We ran GGA-PBE on rock salt LiBr and found that its isotropic shear modulus is 16.1 GPa, its isotropic Young's modulus is 39.9 GPa, its isotropic Poisson's ratio is 0.242, its elastic constant C11 is 42.2 GPa, its elastic constant C12 is 17.6 GPa and its elastic constant C13 is 17.6 GPa. In the lab, LiBr (Fm-3m) shows a shear modulus of 15.06 GPa (rock salt, 295 K, Hill average of single-crystal elastic constants, ultrasonic pulse), a Young's modulus of 37.67 GPa (NaCl structure, polycrystal, 298 K, Voigt-Reuss-Hill average of single-crystal constants, from single-crystal elastic constants), a Poisson's ratio of 0.253 (rock salt, 295 K, Hill average of single-crystal elastic constants, ultrasonic pulse), a C11 of 39.4 GPa (single crystal, 298 K) and a C12 of 18.9 GPa (300 K).

We ran r²SCAN on Ni4ZnN (C2/c) and found that its electrons per atom (filled shells, Ni 3d) is 8.8, its band centre from the Fermi level (filled shells, Ni 3d) is -2.03 eV, its electrons per atom (filled shells, Zn 3d) is 10, its band centre from the Fermi level (filled shells, Zn 3d) is -7.33 eV, its electrons per atom (filled shells, N 2p) is 4.3 and its band centre from the Fermi level (filled shells, N 2p) is -7.42 eV.